Computed values

MoPtSi [Pnma]
functional: r2SCAN
field gradient Vzz (Mo): -8.47 ×10²¹ V/m²
field gradient's asymmetry (Mo): 0.40
quadrupole coupling size (Mo): 4.51 MHz
highest NQR line (Mo): 1.31 MHz
field gradient Vzz (Si): -1.30 ×10²¹ V/m²